Calculated properties

At the HSE06 level, orthorhombic Ba2CaO3 (space group Immm) shows a volume of the conventional unit cell (12 atoms) of 223.6 Å³ and a volume per atom of 18.63 Å³.

At the r2SCAN level, hexagonal Re3CN (space group P6_3mc) shows a cell volume of 223.2 Å³ and a number of atoms in the cell of 20.

At the r2SCAN+rVV10 level, rhombohedral ZnBeS2 (space group R3m) shows a unit cell volume (hexagonal axes) of 202.3 Å³ and a number of formula units Z of 3.

According to PBE+D3(BJ), trigonal Hf2ZrNbSe8 (space group P-3m1) has a unit-cell volume (Z = 1) of 279.3 Å³.

At the PBEsol level, tetragonal LiPN2 (space group I-42d) shows a unit cell volume of 148.8 Å³ and a number of atoms in the cell of 16.

At the SevenNet-l3i5 (machine-learned potential) level, tetragonal Na2BrI (space group P4/mmm) shows a unit-cell volume of 125.6 Å³ and a number of atoms in the cell of 4.

At the MACE-MPA-0 (a learned potential that was trained on PBE), at its own relaxed structure and not DFT's level, C14 Laves phase NbFe2 (space group P6_3/mmc) shows a volume of the conventional unit cell of 160.1 Å³, a number of formula units Z of 4 and a volume per atom of 13.34 Å³.

According to LDA, rhombohedral BaSrIn2I6 (space group R3) has a conventional cell volume (hexagonal axes, 30 atoms) of 1328 Å³.

According to HSE06+D3(BJ), triclinic C6F8O4 (space group P-1) has a cell volume V (18 atoms) of 237.5 Å³.

According to LDA, orthorhombic WTaNbMo3 (space group Cmm2) has a unit cell volume (12 atoms) of 189.6 Å³.

According to PET-OMat-S (machine-learned potential), tetragonal KNaMg2As2 (space group P4mm) has a volume of the conventional unit cell (6 atoms) of 154.0 Å³ and a volume per atom of 25.66 Å³.

At the PBEsol level, tetragonal Pb4V3O10 (space group I4/mmm) (remark: doubtful) shows a unit cell volume (34 atoms) of 414.7 Å³.

According to r2SCAN, triclinic Sr2Fe3O8 (space group P-1) has a unit-cell volume (13 atoms) of 164.5 Å³ and a volume per atom of 12.65 Å³.

At the r2SCAN level, K2CuTaSe4 (space group Fddd) shows a unit-cell volume of 1890 Å³ and a number of formula units Z of 8.

According to PBE, LiCa2InO4 (space group P4/mmm) has a cell volume V of 108.0 Å³ and a number of formula units Z of 1.

At the WC level, orthorhombic CaSiO3 (space group Cmcm) shows a unit-cell volume (Z = 4) of 188.1 Å³.

According to HSEsol, tetragonal Y4InSe2S (space group I4/mmm) has a cell volume (Z = 2) of 383.1 Å³.

At the r2SCAN level, rhombohedral Zr2CO (space group R-3m) shows a unit-cell volume (hexagonal axes, Z = 3) of 151.9 Å³.

At the HSE06+D3 level, monoclinic SnIBr2 (space group C2/m) shows a unit cell volume (Z = 4) of 754.5 Å³.

At the HSE06+D3 level, rhombohedral InAlTe2 (space group R3m) shows a unit cell volume (hexagonal axes) of 376.2 Å³ and a number of atoms in the cell of 12.

According to r2SCAN, monoclinic Ga2AlB2As5 (space group Cm) has a cell volume of 377.0 Å³, a number of formula units Z of 2 and a volume per atom of 18.85 Å³.

According to PET-OMAD-S (machine-learned potential), cubic BAs (space group F-43m) has a unit cell volume of 109.1 Å³ and a number of formula units Z of 4.

According to r2SCAN+rVV10, rhombohedral NaVSe2 (space group R-3m) has a unit cell volume (hexagonal axes) of 247.2 Å³, a number of formula units Z of 3 and a volume per atom of 20.60 Å³.

According to PBEsol, rhombohedral In2Al3AsBi4 (space group R3m) has a unit cell volume (hexagonal axes, Z = 3) of 968.6 Å³ and a volume per atom of 32.29 Å³.

At the r2SCAN level, orthorhombic PbBrCl (space group Pnma) shows a volume of the unit cell (Z = 4) of 336.8 Å³.

According to PET-MAD-S 1.6 (machine-learned potential), Ge2Pb9C (space group P3m1) has a volume of the unit cell of 412.4 Å³ and a number of formula units Z of 1.

At the WC level, cubic ScAl (space group Fd-3m) shows a conventional cell volume of 303.4 Å³, a number of atoms in the cell of 16 and a volume per atom of 18.96 Å³.

At the PBE level, 2H-Si shows a unit cell volume (4 atoms) of 81.67 Å³.

At the r2SCAN level, monoclinic K4AuHCl2 (space group P2/m) shows a volume of the conventional unit cell (Z = 1) of 250.6 Å³.

At the r2SCAN level, rhombohedral CaTi(BO3)2 (space group R-3) shows a conventional cell volume (hexagonal axes) of 312.9 Å³ and a number of atoms in the cell of 30.

At the r2SCAN+U+rVV10 level, KMgCo2Cl8 (space group P-1) shows a unit-cell volume of 289.2 Å³ and a number of formula units Z of 1.

At the PBEsol level, ScIn2Al2N5 (space group R3m) shows a unit cell volume (hexagonal axes) of 395.9 Å³ and a number of atoms in the cell of 30.